First-principles data

formula; space group; system; functional; result
Sr6Bi2AsP(010) surface; P2_1/c; 2 Sr termination above Bi, from the bulk band edges; DFT-HSE06; CBM depth below vacuum 1.52 eV
vanadium digermanide; I4/mmm; -; DFT-r2SCAN; "V 3d partial density of states at the Fermi level per eV per V atom 0.93; Ge 4s partial density of states at the Fermi level per eV per Ge atom 0.017; Ge 4p partial density of states at the Fermi level per eV per Ge atom 0.11"